{"compound": "brannerite-type ZnV2O6", "space_group": "C2/m", "system": "V on Zn's site", "method": "HSE06", "(+3/+2) thermodynamic transition level above the valence band edge [eV]": 1.50, "(+3/+2) thermodynamic transition level below the conduction band edge [eV]": 2.49, "(+2/+1) thermodynamic transition level above the valence band edge [eV]": 1.77, "(+2/+1) thermodynamic transition level below the conduction band edge [eV]": 2.22, "(+1/0) thermodynamic transition level above the valence band edge [eV]": 2.80, "(+1/0) thermodynamic transition level below the conduction band edge [eV]": 1.18}
{"compound": "tetragonal TbB2C2", "space_group": "No. 127", "method": "r²SCAN", "ε2^inter(0.5 eV)": 16, "ε2^inter(0.75 eV)": 15, "ε2^inter(1 eV)": 4.7, "ε2^inter(1.25 eV)": 2.3, "ε2^inter(1.5 eV)": 1.3, "ε2^inter(2 eV)": 5.3}